Computed values

According to MACE-MPA-0 (machine-learned potential), Nb2Zr2CB3 [No. 65] has an atomic volume of 13 Å^3/atom.